Computed values

Within HSE06, Na2CaMnBr6 (R3) is found to have a largest sphere-integrated Mn moment magnitude of 4.57 μB. Pd diffusing interstitially in zircon-type ZrSiO4 (I41/amd) (q = 0) was studied in HSE06, where its migration energy along [0 0 1] equals 0.03 eV. Within HSE06, a native vanadium interstitial in dreyerite (bismuth vanadate) (remark: further charges may be stable) is found to have a (+2/+1) level relative to the valence band maximum of 2.95 eV and a (+2/+1) level's depth below the conduction band minimum of 0.79 eV. CaSc3In4 (R-3m) was studied in r2SCAN, where its volume equals 23.6 Å³/atom. Within r2SCAN, Sc4GeCBi (Cmcm) is found to have a volume of 20.4 Å³/atom. Within r2SCAN, InTi5N4 (P63/mmc) is found to have a calculated density of 6.00 g/cc, an energy above the convex hull of competing phases of 14 meV/atom, a cohesive energy per atom of 6.14 eV/atom and a DOS at the Fermi level of 0.49 per eV per atom. CaAgScTe3 (C2/m) was studied in HSE06, where its calculated band gap equals 0.71 eV. Within r2SCAN+rVV10, C12H15NO4 (P-1) is found to have a hull distance of 257 meV/atom, a cohesive energy per atom of 4.72 eV/atom and a calculated density of 1.46 g/cc. Within r2SCAN+rVV10, C7H2BrCl2N (P21/c) is found to have a hull distance of 290 meV/atom, a cohesive energy per atom of 5.12 eV/atom and a calculated density of 2.12 g/cc. Within r2SCAN, a randomly substituted solid solution of Zn(Al0.125Ga0.875)2O4 (Fd-3m) is found to have an enthalpy of mixing of 2.4 meV/atom, an alloy interaction parameter of 0.076 eV per shared site, a calculated density of 6.00 g/cc and a relative excess volume V^E/V_Vegard of 0.0 %. Within PBEsol + spin-orbit coupling, LaPtSn (P-62m) is found to have a critical temperature for superconductivity with Coulomb parameter μ* = 0.10 of 0.00 K and a critical temperature for superconductivity with Coulomb parameter μ* = 0.16 of 0.00 K. Within r2SCAN, Ba3Pt4In4 (Immm) is found to have an unscreened Drude plasma energy of 3.30 eV, a smallest principal value of unscreened ħω_p of 2.71 eV, an energy of the lowest plasmon mode of 11.68 eV, a total solar absorptance of an opaque surface of 48 %, a daylight transmittance of a 10 nm film of 32 % and a hyperbolic bandwidth of 0.00 eV.